Simulation summary

Calculations on trigonal LaSrZn₂Sn₂ in P3̄m1 with r2SCAN yield a unit cell volume (6 atoms) of 164.4 Å³. With LDA, we obtain for alarsite (AlAsO₄) a unit cell volume of 230.5 Å³, a number of atoms in the cell of 18 and a volume per atom of 12.80 Å³. With r2SCAN, we obtain for ZrIrCuAl in F-43m a unit cell volume (Z = 4) of 248.6 Å³ and a volume per atom of 15.53 Å³. Calculations on cubic ScPdPtZn in F4̄3m with LAK yield a unit cell volume (Z = 4) of 265.6 Å³. Calculations on CdI2-type HfSe₂ with optB86b-vdW yield a unit cell volume (Z = 1) of 74.64 Å³. With optB88-vdW, we obtain for rhombohedral SbScSe₂Te in R3m a unit cell volume (hexagonal axes, 15 atoms) of 422.8 Å³. With HSE06, we obtain for monoclinic MnBPb in P2₁/m a unit cell volume (6 atoms) of 111.1 Å³ and a volume per atom of 18.51 Å³. With PBEsol, we obtain for orthorhombic Nb₂Ru₅Ir in Pmmm a unit cell volume (8 atoms) of 114.6 Å³ and a volume per atom of 14.32 Å³.